DFT (PBEsol) predicts that tetragonal NiRhCu6 (space group P4/mmm, No. 123) has a unit-cell volume of 92.43 Å³ and a number of formula units Z of 1.